DFT results

LaSi2N3Cl2 (R32); r²SCAN; conventional cell volume (hexagonal axes) 442.1 Å³; number of atoms in the cell 24; volume per atom 18.42 Å³
FeCrO3F3 (C2/m); GGA-PBE; conventional cell volume (32 atoms) 626.2 Å³
orthorhombic ordered RbKCdSn$_{0.5}$Si$_{0.5}$ (No. 38); GGA-PBEsol; conventional cell volume 578.1 Å³; number of atoms in the cell 16
orthorhombic YWC$_{2}$ (No. 62); GGA-PBEsol; conventional cell volume 203.3 Å³; number of formula units Z 4; volume per atom 12.71 Å³
BaLa2Re4O12 (Amm2); HSE06; conventional cell volume (38 atoms) 497.4 Å³
orthorhombic ordered Cd$_{0.75}$Zn$_{0.25}$S$_{0.5}$Te$_{0.5}$ (No. 25); GGA-PBEsol; conventional cell volume 221.3 Å³; number of atoms in the cell 8; volume per atom 27.66 Å³
SrAlSiN3 (Cc); r²SCAN; conventional cell volume (24 atoms) 293.3 Å³
trigonal BiSbI$_{6}$ (No. 149); PBE+D3(BJ); conventional cell volume (8 atoms) 331.1 Å³; volume per atom 41.39 Å³
triclinic ordered BiAsTe$_{0.5}$S$_{2.5}$ (No. 2); r2SCAN+D4; conventional cell volume (20 atoms) 523.4 Å³; volume per atom 26.17 Å³
hexagonal boron nitride (No. 187); rev-vdW-DF2; conventional cell volume (4 atoms) 35.53 Å³
hexagonal dicobalt germanide; revPBE; conventional cell volume 70.58 Å³; number of atoms in the cell 6
rhombohedral Fe$_{2}$CrO$_{3}$F$_{3}$ (No. 148); r2SCAN+U; conventional cell volume (hexagonal axes, Z = 12) 1241 Å³; volume per atom 11.49 Å³